crystal	symmetry	theory	formation energy per atom [eV atom⁻¹]
Ga8Ag3	Pm-3m	DFT (r2SCAN)	0.09
Y3RhPt2ZnSn2	Amm2	DFT (r2SCAN)	-1.05
W8V	I4/mmm	DFT (r2SCAN)	-0.05
YbKSe2	R-3m	r²SCAN+rVV10	-1.83
AgSr2Ge3	Fmmm	DFT (r2SCAN)	-0.60
Pt2NiCa	R-3m	DFT (r2SCAN)	-0.70
NbTiHf2N	P4/mmm	DFT (r2SCAN)	-0.79
ZnY2As	Amm2	DFT (r2SCAN)	-0.98